[r2SCAN + spin-orbit coupling] NaCl-type NdSb, mobile electrons (remark: The undoped crystal's own electrons and holes change the coefficient by 10 μV/K or more up to 10²⁰ per cm³ at 300 K, up to 10²¹ at 600 K and up to 10²¹ at 900 K, and the second set's often at heavier doping and lower temperature too. Those values hang on the overlap, and on giving electrons and holes the same relaxation time. r2SCAN can close a real gap. In the DFT code and without spin-orbit coupling, HSE06 gives these bands no gap): highest power factor over relaxation time (300 K) = 1.7 ×10¹⁰ W/(m K² s), highest power factor over relaxation time (600 K) = 6.5 ×10¹⁰ W/(m K² s), highest power factor over relaxation time (900 K) = 14 ×10¹⁰ W/(m K² s)
[r2SCAN + spin-orbit coupling] Ba1 C1 F2 O3 Zn1 in P6_3/m, No. 176, p-type carriers (remark: The holes are so heavy that they may hop rather than move in bands, which the calculation assumes): highest power factor over relaxation time (300 K) = 7.7 ×10¹⁰ W/(m K² s), highest power factor over relaxation time (600 K) = 4.7 ×10¹⁰ W/(m K² s), highest power factor over relaxation time (900 K) = 3.4 ×10¹⁰ W/(m K² s)